Simulation summary

CrThN2 [P4/mmm] by DFT (r2SCAN) => E_f -1.37 eV atom⁻¹
MgPd4Zn8 [I4/mmm] by DFT (r2SCAN) => E_f -0.36 eV atom⁻¹
Zn2P2S6 (zinc hexathiohypodiphosphate) [C2/m] by rev-vdW-DF2 => E_f -0.45 eV atom⁻¹
Ca7ZnGe16O40 [P1] by hybrid DFT (HSE06) => E_f -2.08 eV atom⁻¹